Calculated properties

Within r2SCAN, TaBi15Ba8O48 (space group P312, trigonal) is found to have a net magnetic moment of 0.00 μB/formula unit.

Within HSE06, Zr2FeCuO6 (space group R3, rhombohedral) (remark: another spin order may be lower) is found to have a net magnetic moment of 5.0 μB/formula unit.

Zn3Mn (space group Pm-3m, cubic) was studied in LDA+SOC (remark: not the ground state), where its net magnetic moment equals 2.08 μB/formula unit.

Within r2SCAN, thenardite-type disilver sulfate is found to have a net magnetic moment of 0.00 μB/formula unit.

Within r2SCAN+rVV10, Pb2Cs3I2Br5 (space group I4/mmm, tetragonal) is found to have a net magnetic moment of 0.00 μB/formula unit.

Within PBEsol, CoRh3 (space group P6_3/mmc, hexagonal) (remark: doubtful) is found to have a net magnetic moment of 3.23 μB/formula unit.

MoNa4O5 (space group F-43m, cubic) was studied in r2SCAN, where its net magnetic moment equals 0.00 μB/formula unit.

Ga4ZnBeIr6 (space group P4mm, tetragonal) was studied in r2SCAN, where its net magnetic moment equals 0.00 μB/formula unit.

Cu2VO3 (space group Pccm) was studied in r2SCAN+U (remark: the magnetic order is undecided), where its net magnetic moment equals 1.00 μB/formula unit.

ZnFe5O8 (space group F-43m, cubic) was studied in vdW-DF-C09, where its net magnetic moment equals 13.52 μB/formula unit.

TaVC2 (space group P-6m2) was studied in r2SCAN (remark: another spin order may be lower), where its net magnetic moment equals 1.46 μB/formula unit.

Within PBEsol+SOC, AlCoTi2 (space group F-43m, cubic) (remark: another spin order may be lower) is found to have a net magnetic moment of 2.0 μB/formula unit.